1. Cs2LiCuCl4 [Fddd]: r²SCAN+rVV10 E_f -1.86 eV atom⁻¹
2. SnMgRbCs [Amm2, no. 38]: DFT-r2SCAN average atomic basin volume of cesium from Bader analysis 45.7 Å3, average atomic basin volume of rubidium from Bader analysis 36.1 Å3, average atomic basin volume of magnesium from Bader analysis 21.0 Å3, average atomic basin volume of tin from Bader analysis 80.6 Å3